First-principles data

* SrRh2GeP (space group I4mm, #107): r2SCAN (remark: metallic, and in good metals electrons carry most of the heat) carrier thermal conductivity LσT at room temperature calculated with PBEsol 25 W/m·K, B/G ratio 1.78, vl 4.42 km s⁻¹, transverse acoustic velocity 2.50 km s⁻¹, mean acoustic wave velocity 2.78 km s⁻¹, Debye characteristic temperature 310 K, minimum lattice thermal conductivity κ_min 0.73 W/m·K
* Ca2Pt2Ga (space group C2/c, #15): r2SCAN (remark: metallic, and in good metals electrons carry most of the heat) κel at room temperature from the Wiedemann–Franz relation 18 W/m·K, B/G ratio 2.24, vl 3.97 km s⁻¹, transverse acoustic velocity 2.10 km s⁻¹, mean acoustic wave velocity 2.35 km s⁻¹, Debye characteristic temperature 253 K, minimum lattice thermal conductivity κ_min 0.59 W/m·K